Simulation summary

crystal	symmetry	case	functional	result
SrCuO3	Pm-3m	-	r2SCAN meta-GGA	ΔE_f -1.53 eV per atom
SnAl₄Ni	P4/mmm, no. 123	-	DFT (PBEsol)	lowest optical-branch frequency at the BZ center (negative for an imaginary mode) 105.1 cm^-1
C₁₄H₂₆N₄	P1̄, no. 2	-	r²SCAN+rVV10	compression modulus 12 GPa
AlMoSi	P3₂12, no. 153	-	r2SCAN meta-GGA	modulus of rigidity (G) 132 GPa; elastic modulus 322 GPa; Poisson's ratio σ 0.22; mass density 5.90 g/cm^3; modulus of hydrostatic compression 189 GPa; universal elastic anisotropy index 0.18
CaO₂	C2/c, no. 15	-	r2SCAN meta-GGA	second-order elastic constant C44 71.8 GPa; second-order elastic constant C55 43.7 GPa; second-order elastic constant C66 50.2 GPa; second-order elastic constant C15 0.8 GPa; second-order elastic constant C25 0.6 GPa; second-order elastic constant C35 6.0 GPa
Ir₂NiV	P4/mmm, no. 123	-	r2SCAN meta-GGA	Curie temperature 91 K; magnetic ordering temperature in the mean-field approximation 106 K; asymptotic Curie temperature 106 K; magnon bandwidth 272 meV
TiSi2-type RuAl₂ (001) covered by trigonal La₂O₃ (0001)	-	-	r²SCAN+rVV10	interface separation energy 1.33 J/m^2; shortest interfacial contact distance 1.92 Å; interfacial dipole -1.87 eV
Ir (001) deposited on Na₂O (111)	-	-	r²SCAN+rVV10 with HSE06 band edges	n-type Schottky barrier 2.59 eV
Lu4Zr3O12	P1	self-trapped electron	r2SCAN meta-GGA	E_trap 0.72 eV; trap level below the conduction band edge 1.89 eV; lattice deformation energy 1.17 eV
BiInKCs	R3m, no. 160	at 1 GPa	HSE06 hybrid DFT	mean atomic volume 41.7 Å^3/atom
In₂RhRu	Fm3̄m, no. 225	Mössbauer hyperfine parameters of 99Ru	r2SCAN meta-GGA	Ru Mössbauer isomer shift with respect to ruthenium metal -0.82 mm/s; signed quadrupole coupling constant (QCC) of Ru 0.00 mm/s
Sn₃La₅I	P6₃/mcm, no. 193	-	r2SCAN meta-GGA	unscreened Drude plasma energy 1.39 eV; lowest bare plasma energy over all polarisations 1.12 eV; energy of the lowest plasmon mode 8.18 eV; solar energy absorption of an opaque layer 54 %; luminous transmittance of a 10 nm thick film 28 %; width of the photon-energy range with hyperbolic dispersion 0.00 eV